Calculated properties

With HISS, we obtain for tetragonal SnHg4Se4Te (I-4m2) a unit cell volume of 633.6 Å³ and a number of formula units Z of 2.